Computed values

According to r2SCAN meta-GGA, Sc2RuAg in P4/mmm has an E_above_hull of 0.0 meV per atom, an atomisation energy per atom of 4.83 eV per atom, a density of states at the Fermi energy of 0.49 per eV per atom, an unrenormalized Sommerfeld coefficient γ_0 of 4.64 mJ/(mol K²) and a ρ of 6.83 g/cm3.